Calculated properties

- LiLaTl (space group P-62m, #189): r2SCAN atomic volume 27.7 Å³/atom
- ordered Mg0.5Zn0.5S0.5Se0.5 (space group P3m1, #156), (0001) in-plane biaxial strain of -0.5%: LDA atomic volume 21.7 Å³/atom